Calculated properties

Compound & Symmetry & Functional & Computed band gap Eg [eV] \\
\hline
lead scandium antimonate & R3 & DD-RSH-CAM with spin-orbit coupling & 4.52 \\